First-principles data

| Formula | Space group | Theory | Result |
|---|---|---|---|
| gallium orthoborate | Pnma, no. 62 | DFT-r2SCAN | Pugh's ratio B/G 2.04; compressional wave velocity 8.34 km s⁻¹; v<sub>t</sub> 4.54 km s⁻¹; mean sound speed 5.07 km s⁻¹; T<sub>Debye</sub> 730 K; minimum lattice contribution to the thermal conductivity 2.3 W/mK |
| Mn1 Ni1 Zr1 | Imma, no. 74 | DFT-r2SCAN | real dielectric function ε<sub>1</sub>(633 nm) -0.02; imaginary part of the dielectric function at 633 nm 23 |